Calculated properties

Q: What does DFT (r2SCAN) give for Nb2Cr (No. 139)?
A: The hyperbolic bandwidth is 0.00 eV and the ⟨ε2^inter⟩ (800–2500 nm) is 40.

Q: What does DFT (r2SCAN) give for BaMg2Ag2 (I4/mmm)?
A: The hyperbolic bandwidth is 0.00 eV and the ⟨ε2^inter⟩ (800–2500 nm) is 43.

Q: What does DFT (r2SCAN) give for LaAu7Zn5 (No. 44)?
A: The hyperbolic bandwidth is 0.00 eV and the ⟨ε2^inter⟩ (800–2500 nm) is 62.

Q: What does DFT (r2SCAN) give for CaMg11Ag (No. 12)?
A: The hyperbolic bandwidth is 0.00 eV and the ⟨ε2^inter⟩ (800–2500 nm) is 53.

Task: estimate the DFT (r2SCAN) result for LiMgTl (No. 194).
Answer: hyperbolic bandwidth 0.00 eV and ⟨ε2^inter⟩ (800–2500 nm) 43

Q: What does DFT (r2SCAN) give for Sr2Zn4Ga3Si (No. 115)?
A: The hyperbolic bandwidth is 0.00 eV and the ⟨ε2^inter⟩ (800–2500 nm) is 27.

Q: What does DFT (r2SCAN) give for Ca2Pd4GeSi3 (No. 115)?
A: The hyperbolic bandwidth is 0.00 eV and the ⟨ε2^inter⟩ (800–2500 nm) is 40.

Task: estimate the DFT (r2SCAN) result for AcNiZn (No. 187).
Answer: hyperbolic bandwidth 0.00 eV and ⟨ε2^inter⟩ (800–2500 nm) 45

Task: estimate the DFT (r2SCAN) result for ScAu4Zn3 (P4/mmm).
Answer: hyperbolic bandwidth 0.00 eV and ⟨ε2^inter⟩ (800–2500 nm) 37

Q: What does DFT (r2SCAN) give for BaPtGa2 (No. 63)?
A: The hyperbolic bandwidth is 0.00 eV and the ⟨ε2^inter⟩ (800–2500 nm) is 29.

Q: What does DFT (r2SCAN) give for SrCaGaGe (No. 38)?
A: The hyperbolic bandwidth is 0.45 eV and the ⟨ε2^inter⟩ (800–2500 nm) is 8.1.

Task: estimate the r2SCAN+rVV10 result for La4SiPTe2 (P2/m).
Answer: hyperbolic bandwidth 0.00 eV and ⟨ε2^inter⟩ (800–2500 nm) 3.6